Calculated properties

With PBEsol, we obtain for YRu₂P₂ (space group I4/mmm, No. 139) a line resistivity at 8 nm linewidth and 300 K (square cross-section) of 20.6 micro-ohm cm.
With PBEsol, we obtain for Pd₆CdPb (space group Fm3̄m, No. 225) a line resistivity at 8 nm linewidth and 300 K (square cross-section) of 37.7 micro-ohm cm.
Calculations on MgCd (space group Pmma, No. 51) with PBEsol yield a line resistivity at 8 nm linewidth and 300 K (square cross-section) of 14.4 micro-ohm cm.
With PBEsol, we obtain for hexagonal ZrP (space group P6₃/mmc, No. 194) a line resistivity at 8 nm linewidth and 300 K (square cross-section) of 45.2 micro-ohm cm.
Calculations on L10 PtCd with PBEsol yield a line resistivity at 8 nm linewidth and 300 K (square cross-section) of 14.1 micro-ohm cm.